Calculated properties

Within DFT-PBE, cubic Rb2SnI6 is found to have a unit cell volume of 1673 Å³ and a number of atoms in the cell of 36.
WTcIr2 in Cmcm, no. 63 was studied in DFT-r2SCAN, where its volume of the conventional unit cell equals 231.2 Å³ and its number of formula units Z equals 4.
Within DFT-r2SCAN, Sr3Ta2O8 in R-3m, no. 166 is found to have a unit cell volume (hexagonal axes, Z = 3) of 613.3 Å³.
Co2Te3O7(SeO3) in Pnma, no. 62 was studied in r²SCAN+U, where its cell volume V equals 926.1 Å³, its number of formula units Z equals 4 and its volume per atom equals 14.47 Å³.